Within r2SCAN+rVV10, Bi2 Pb2 Ra1 Sb2 (space group R-3m) is found to have a formation energy per atom of -0.38 eV/atom.

Within r²SCAN, hafnium phosphide (space group P6_3/mmc) is found to have a formation energy per atom of -1.35 eV/atom.

CsAgS (space group Cmcm) was studied in r2SCAN+rVV10, where its formation energy per atom equals -0.81 eV/atom.

Within r2SCAN+rVV10, ZnSe2·5H2O (space group P2_1) is found to have a formation energy per atom of -0.93 eV/atom.

Within r2SCAN+rVV10, K3Au3BiSb (space group R3m) is found to have a formation energy per atom of -0.46 eV/atom.

Within r2SCAN+rVV10, H4 K2 O12 S3 (space group Fdd2) is found to have a formation energy per atom of -1.53 eV/atom.

Within r²SCAN, LuAlF6 (space group Fm-3m) is found to have a formation energy per atom of -4.10 eV/atom.

B3 H3 K1 (space group Fm-3m) was studied in r²SCAN, where its formation energy per atom equals -0.35 eV/atom.

Within r²SCAN, Rh2 Ti1 (space group Pnma) is found to have a formation energy per atom of -0.79 eV/atom.

Within r²SCAN, K2PdBi2 (space group Cmcm) is found to have a formation energy per atom of -0.38 eV/atom.

Measurements on Rb2S (Fm-3m) find a formation enthalpy of -83.2 kcal/mol (298 K). Rb2S (space group Pnma) was studied in r2SCAN+rVV10, where its formation energy per atom equals -1.23 eV/atom.

Within rev-vdW-DF2, S1 Se2 Ta2 Te1 (space group P3m1) is found to have a formation energy per atom of -0.75 eV/atom.

Within r2SCAN+U, Mn2F5 (space group C2) is found to have a formation energy per atom of -2.83 eV/atom.

Ga2 Ge1 O8 Zn3 (space group Cm) was studied in GGA-PBE, where its formation energy per atom equals -1.56 eV/atom.

Within WC, Au1 In1 Pd1 Sb1 (space group P3m1) is found to have a formation energy per atom of -0.27 eV/atom.

Within r²SCAN, Cd1 Li1 S2 Tl1 (space group R3m) is found to have a formation energy per atom of -0.80 eV/atom.

Within r2SCAN+rVV10, TlAlTe2 (space group C2/m) is found to have a formation energy per atom of -0.48 eV/atom.

Within r²SCAN, K2 O6 Re1 Sc1 (space group R-3m) is found to have a formation energy per atom of -2.38 eV/atom.

bismuth tantalate (space group C2/c) was studied in r²SCAN, where its formation energy per atom equals -2.42 eV/atom.

Be1 Li1 N1 (space group P2_1/c) was studied in r2SCANh, where its formation energy per atom equals -1.01 eV/atom.

Cs2 Hf2 O5 (space group C2/m) was studied in HSE06, where its formation energy per atom equals -2.86 eV/atom.

Ca1 O6 Sr2 Te1 (space group Fm-3m) was studied in r²SCAN, where its formation energy per atom equals -2.57 eV/atom.

Bi2 In1 Na1 O6 (space group P3) was studied in r²SCAN, where its formation energy per atom equals -1.37 eV/atom.

Within r²SCAN, ordered SrIn2.5Al0.5 (space group P4/mmm) is found to have a formation energy per atom of -0.30 eV/atom.